compound & case & functional & remark & result \\
\hline
Sb in place of Si at the interface of TiSi(010) on Si(110) & 0.8×10¹⁴ per cm² & r2SCAN & the contact is strongly strained; an idealized interface; this method failed its lab check & energy of segregation from the silicon interior to the interface -1.31 eV; segregation energy from bulk TiSi -2.28 eV \\
N-on-As or N-on-P substitutional defect at the interface of In₀.₅Ga₀.₅P on (001) GaAs & 1.56×10¹⁴ per cm² & r2SCAN & - & segregation energy from bulk GaAs -0.25 eV; segregation energy from bulk In₀.₅Ga₀.₅P -0.01 eV; partition energy in In₀.₅Ga₀.₅P relative to GaAs -0.25 eV; change in the band discontinuities ΔE_v and ΔE_c (In₀.₅Ga₀.₅P minus GaAs) 0.01 eV \\
TiN(001)/InP(001) interface with interstitial H & 1.43×10¹⁴ per cm² & HSE06 & the contact is strongly strained; an idealized interface; the same calculation in r2SCAN failed its lab check on Si and Ge & segregation energy from bulk TiN -2.72 eV \\
Se-doped Er₃Si₅(112̄1)/Si(001) interface (Se on Si site) & 1.69×10¹⁴ per cm² & r2SCAN & another sort of site lies lower; a lone dopant may differ; an idealized interface; this method failed its lab check & energy of segregation from the silicon interior to the interface -2.60 eV; segregation energy from bulk Er₃Si₅ 0.00 eV; energy to move the dopant from the silicon interior to the Er₃Si₅ interior -2.60 eV; ΔΦ_Bn (doped − undoped) -0.27 eV \\
Zn-on-Al or Zn-on-In substitutional defect at the interface of In₀.₅Al₀.₅As on (001) InP & 0.72×10¹⁴ per cm² & r2SCAN & - & segregation energy from bulk InP -0.03 eV; segregation energy from bulk In₀.₅Al₀.₅As 0.00 eV \\
Sc substituting for Ti at the interface between Ti₃SiC₂(0001) and 4H-SiC(0001) & 3.05×10¹⁴ per cm² & r2SCAN & an idealized interface; this method failed its lab check on Si and Ge & segregation energy from bulk Ti₃SiC₂ 0.11 eV; ΔΦ_Bn (doped − undoped) 0.14 eV \\
Fe in place of Al or Ga at the interface of Al0.5Ga0.5As on GaAs(001) & 1.56×10¹⁴ per cm² & r2SCAN & - & segregation energy from bulk GaAs 0.00 eV; segregation energy from bulk Al₀.₅Ga₀.₅As -0.01 eV; partition energy in Al₀.₅Ga₀.₅As relative to GaAs 0.01 eV; change in the band discontinuities ΔE_v and ΔE_c (Al₀.₅Ga₀.₅As minus GaAs) 0.03 eV \\
Te-doped Ti₅Si₃(0001)/Si(111) interface (Te on Si site) & 1.95×10¹⁴ per cm² & HSE06 & another sort of site lies lower; the contact is strongly strained; the reference site may not be converged; a lone dopant may differ; an idealized interface; the same calculation in r2SCAN failed its lab check & energy of segregation from the silicon interior to the interface -2.39 eV; segregation energy from bulk Ti₅Si₃ -0.82 eV; energy to move the dopant from the silicon interior to the Ti₅Si₃ interior -1.57 eV \\
Te substituting for Ge or Si at the CoSi₂(001)/Si₀.₅Ge₀.₅(001) interface & 1.62×10¹⁴ per cm² & r2SCAN & the contact is strongly strained; a lone dopant may differ; an idealized interface; this method failed its lab check & segregation energy from bulk Si₀.₅Ge₀.₅ -1.13 eV; segregation energy from bulk CoSi₂ -0.94 eV \\
Ti₅Si₃(0001)//Si₀.₅Ge₀.₅(111) interface, P on Ge/Si site & 1.88×10¹⁴ per cm² & HSE06 & another sort of site lies lower; the contact is strongly strained; the reference site may not be converged; an idealized interface; the same calculation in r2SCAN failed its lab check & segregation energy from bulk Si₀.₅Ge₀.₅ -2.16 eV; segregation energy from bulk Ti₅Si₃ -0.78 eV; partition energy in Ti₅Si₃ relative to Si₀.₅Ge₀.₅ -1.38 eV \\
B-doped Er₃Si₅(0001)/Si(111) interface (B on Si site) & 1.3×10¹⁴ per cm² & r2SCAN & another sort of site lies lower; the reference site may not be converged; an idealized interface; this method failed its lab check & energy of segregation from the silicon interior to the interface -0.50 eV; segregation energy from bulk Er₃Si₅ 0.05 eV; energy to move the dopant from the silicon interior to the Er₃Si₅ interior -0.55 eV \\
substitutional B on Ge or Si sites at the Si/Si₀.₇₅Ge₀.₂₅(001) heterointerface & 1.66×10¹⁴ per cm² & r2SCAN & the alloy is an ordered stand-in & segregation energy from bulk Si₀.₇₅Ge₀.₂₅ -0.01 eV; energy of segregation from the silicon interior to the interface -0.09 eV; E(solute in Si) − E(solute in Si₀.₇₅Ge₀.₂₅) 0.09 eV \\
Te in place of Ge or Si at the interface of NiSi0.5Ge0.5(010) on Si0.5Ge0.5(001) & 0.81×10¹⁴ per cm² & r2SCAN & a nearly equal site gives another shift; an idealized interface; this method failed its lab check & segregation energy from bulk Si₀.₅Ge₀.₅ -1.55 eV; segregation energy from bulk NiSi₀.₅Ge₀.₅ -0.79 eV; ΔΦ_Bn (doped − undoped) -0.18 eV \\